Calculated properties

| Formula | Symmetry | Case | Functional | Remark | Result |
|---|---|---|---|---|---|
| orthorhombic ZrSe2Cl12 | Fdd2 | - | r2SCAN+rVV10 | - | stiffness coefficient c11 24.3 GPa; stiffness coefficient c12 4.2 GPa; stiffness coefficient c13 7.9 GPa; stiffness coefficient c22 30.3 GPa; stiffness coefficient c23 9.1 GPa; stiffness coefficient c33 24.4 GPa |
| half-Heusler LuNiSb | F-43m | - | r2SCAN | - | powder SHG coefficient 183 pm/V; largest second-harmonic generation d coefficient for all-parallel polarisations 250 pm/V; refractive index 4.094; Miller coefficient 0.047 pm/V |
| WSi2 on GaP(110) | - | - | r2SCAN with HSE06 band edges | this method failed a lab check: a barrier's change between two contacts on one III–V crystal; this method failed a lab check: a barrier's change between two nitrides or other such compounds on Si or Ge | ΦBn 1.14 eV; ΦBp 1.09 eV |
| a-In0.59Hf0.3Sn0.11O1.71 | - | - | r2SCAN+rVV10 | a learned potential made the glass; this method failed its lab check; its conductivities tend to be low | thermal conductivity at room temperature from Allen-Feldman theory 0.798 W/m·K; thermal diffusivity at room temperature 0.321 mm²/s |
| IrPd2Zn | I4/mmm | - | PBEsol | - | average DOS within approximately ±0.2 eV of the Fermi level 1.197 states/eV per atom; average band velocity magnitude at EF 2.112 10⁵ m/s; G_VRH 71.29 GPa; Hill Young's modulus EH 193.1 GPa; C11 278.6 GPa; C12 186.2 GPa |
| monoclinic zirconium chromium phosphide (ZrCr5P3) | P21/m | (100) surface | r2SCAN | - | specific surface energy 1.65 J/m2 |
| cubic ordered CoGa0.5Al0.5 | Fm-3m | - | PET-OMAD-S (machine-learned potential) | - | longitudinal sound velocity vl (polycrystalline) 6.182 km/s; transverse wave speed cT in a polycrystalline solid 3.362 km/s; elastic Debye temperature θD 497.2 K |
| monoclinic C2H12GaN2O11P3 | Cc | - | r2SCAN+rVV10 | - | bulk-to-shear modulus ratio 2.11; longitudinal speed of sound 5.64 km/s; transverse speed of sound 3.04 km/s; mean sound speed 3.39 km/s; Debye temperature TD 485 K; κph,min 1.5 W/m·K |
| tetragonal Mg3Pd2Cu intermetallic | P4/mmm | - | r2SCAN | - | ρ 6.227 g/cm³; average nearest-neighbor distance ⟨dNN⟩ 2.719 Å; a-axis lattice constant 3.087 Å; unit cell dimension c 9.776 Å; Pd-site bond length averaged over the 14 nearest neighbours 2.910 Å |
| tetragonal SrSeO4 (strontium selenate) | I41/a | under biaxial strain of -0.75% in the (001) plane | PBEsol | - | calculated E_gap 3.70 eV |
| β-vanadium pentoxide | - | - | r2SCAN+rVV10 | - | average on-site harmonic force constant for vanadium 573 N/m; average on-site harmonic force constant for oxygen 264 N/m |
| monoclinic strontium lanthanum telluride (Sr3La4Te8) | C2/m | - | HSE06 | - | calculated E_gap 0.00 eV |